* In₂AsP(001)/Tb interface: DFT-r2SCAN interfacial energy γ -3.70 J/m^2
* BAs(001)/YB₁₂ interface: DFT-r2SCAN interfacial energy γ 1.59 J/m^2
* Ge(100)/Zr₂Rh interface: DFT-r2SCAN interfacial energy γ -0.68 J/m^2
* AlN(10-10)/V₃Sb interface: DFT-r2SCAN interfacial energy γ 2.28 J/m^2
* InGaAs₂(110)/Zr interface: DFT-r2SCAN interfacial energy γ -1.86 J/m^2
* β-Ga₂O₃(010)/RuO₂ interface: DFT-r2SCAN interfacial energy γ 1.12 J/m^2
* Ti2Pd on AlGaN2(0001): DFT-r2SCAN interfacial energy γ -0.84 J/m^2
* NiAs on AlSb(001): DFT-r2SCAN interfacial energy γ 0.67 J/m^2